Simulation summary

When the AgScSe₂(101̄0)/Au₂O₃(100) interface is calculated with r2SCAN+rVV10 with HSE06 band edges, the valence offset (film less substrate) is 1.28 eV and the conduction offset (film less substrate) is 0.13 eV.
We ran r2SCAN+U on Co5V2O8(OH)4 [C2/m] and found that its magnetisation is 0.16 T.
We ran HSE06 on CuGa3Sb2Se2 [P-4m2] and found that its bulk modulus is 58 GPa.
We ran r2SCAN+SOC on the (001) surface of BiInS3 [Pnma] (6.5 Å film) and found that its surface electron affinity is 4.35 eV.
We ran r2SCAN on Ni₄PdAu [F4̄3m] and found that its reflectance (450 nm) is 60 %, its reflectance (550 nm) is 62 %, its reflectance (633 nm) is 62 % and its reflectance (650 nm) is 62 %.
When free holes in ReO₂F₃ [P2₁/c] is calculated with r2SCAN + SOC (remark: The holes are so heavy that they may hop rather than move in bands, which the calculation assumes), the Seebeck coefficient at 900 K (doping 1e+18 per cm³) is 886 μV/K, the Seebeck coefficient at 900 K (doping 1e+19 per cm³) is 688 μV/K, the Seebeck coefficient at 900 K (doping 1e+20 per cm³) is 490 μV/K and the Seebeck coefficient at 900 K (doping 1e+21 per cm³) is 290 μV/K.
When a Mg substitutional on La in amorphous La₂Hf₂O₇ (averaged over sites) is calculated with HSE06 (remark: this method missed its lab check; a learned potential made the glass), the vertical level above valence band (charge 0 to -1) is 2.72 eV and the vertical level below conduction band (charge 0 to -1) is 2.62 eV.
We ran r2SCAN+rVV10 on the CdSnP₂(100)/InGaP₂(001) [zincblende (100)] interface, fit 4 (remark: not checked against measurements) and found that its valence offset (film less substrate) is 0.02 eV and its conduction offset (film less substrate) is -0.53 eV.
We ran r2SCAN with HSE06 band edges on a N substitutional on O in Bi₂Si₂O₇ [C2/m] (Wyckoff 8j, x = 0.25, y = 0.15, z = 0.25) (remark: further charges may be stable) and found that its transition level above valence band (0/-1) is 0.99 eV and its transition level below conduction band (0/-1) is 2.49 eV.
We ran r2SCAN on ZnBeS₂ [Pmn2₁] (T = 300 K) and found that its lattice thermal conductivity within one 100 nm grain (a) is 11 W/(m K), its lattice thermal conductivity within one 100 nm grain (b) is 5.6 W/(m K) and its lattice thermal conductivity within one 100 nm grain (c) is 6.4 W/(m K).
We ran r2SCAN + SOC on conduction electrons in Rb₂PaF₇ [C2/c] (remark: The electrons are so heavy that they may hop rather than move in bands, which the calculation assumes) and found that its highest power factor over relaxation time (300 K) is 0.43 ×10¹⁰ W/(m K² s), its highest power factor over relaxation time (600 K) is 0.46 ×10¹⁰ W/(m K² s) and its highest power factor over relaxation time (900 K) is 0.44 ×10¹⁰ W/(m K² s).
We ran r2SCAN on the oxygen 1s core state in Sm₂SiO₄Se [Pbcm] (reference: IrO2, in space group 136) and found that its binding energy from the valence band top is 530.81 eV, its binding energy shift is 0.81 eV, its initial state part of the shift is -1.17 eV and its screening part of the shift is 1.98 eV.
We ran r2SCAN+rVV10 on Ba₅Ir₄As₄Br₂F₄ [I4/mmm] and found that its shear modulus is 38 GPa and its Young's modulus is 96 GPa.
We ran r2SCAN on NiRu2Pt2 [I4/mmm] and found that its magnetisation is 0.23 T and its spin polarisation at Fermi level is -29 %.
We ran r2SCAN on MgIr [C2/m] and found that its absorption of a small sphere in water (400 to 700 nm) is 9.2 μm²/μm³ and its absorption of a small sphere in water (700 to 1350 nm) is 4.3 μm²/μm³.
We ran r2SCAN+rVV10 on PdS₆I₂ [P1̄] and found that its electron mass (at 13° from [110]) is 0.41 m_e, its electron mass (at 13° from c) is 2.5 m_e and its electron mass (at 28° from [1−10]) is 6.1 m_e.